Q: What does hybrid DFT (HSE06) give for an ordered CdTe0.25Se0.75(10-116) slab [R3m] (terminated by Cd4TeSe3 over Cd4TeSe3, from the bulk band edges)?
A: The VBM depth below vacuum is 5.61 eV.

Task: estimate the r2SCAN+rVV10 result for the (001) surface of KAl2Br7 [P21/c] (ending in Al over Br, from the bulk band edges).
Answer: VBM depth below vacuum 7.39 eV

Q: What does hybrid DFT (HSE06) give for the (11-20) surface of MnInO3 [P63cm] (ending in Mn3O5 over O, from the bulk band edges)?
A: The VBM depth below vacuum is 6.23 eV.

Task: estimate the r2SCAN+U result for a (100) slab of dicobalt chloride trihydroxide (Co2(OH)3Cl) [C2/m] (terminated by O2H2 over 2 Co, from the bulk band edges).
Answer: VBM depth below vacuum 5.60 eV

Q: What does DFT-PBEsol give for a HgZn2S2Te(100) slab [Imm2] (thickness t = 6.0 Å)?
A: The VBM depth below vacuum is 5.49 eV.

Q: What does DFT (r2SCAN) give for a Ru2HfSi(110) slab [Fm-3m] (terminated by Ru2HfSi over Ru2HfSi, from the bulk band edges)?
A: The VBM depth below vacuum is 3.78 eV.

Q: What does r2SCAN+U give for a SrZnNiF6(10-10) slab [P-31c] (terminated by Zn (out of ZnNi) over a half layer of F, a half layer of F, Ni (out of ZnNi) and Sr2F4, from the bulk band edges)?
A: The VBM depth below vacuum is 7.47 eV.

Task: estimate the DFT (r2SCAN) result for an ordered MgSiSb0.5P1.5(30-1) slab [C2].
Answer: VBM depth below vacuum 5.20 eV

Task: estimate the DFT (r2SCAN) result for a Ba3Ta6Si4O26(0001) slab [P-62m].
Answer: VBM depth below vacuum 5.56 eV

Task: estimate the HISS result for an YSc4AlN6(100) slab [C2/m] (thickness t = 4.7 Å).
Answer: VBM depth below vacuum 3.07 eV

Q: What does hybrid DFT (HSE06) give for a (100) slab of calcium tantalum oxynitride (CaTaO2N) [Pmc2_1] (terminated by N over Ta, from the bulk band edges)?
A: The VBM depth below vacuum is 6.08 eV.

Task: estimate the DFT-PBEsol result for a sheet of Ge2SeTe (-1.5% biaxial strain in its plane) (remark: doubtful).
Answer: VBM depth below vacuum 3.95 eV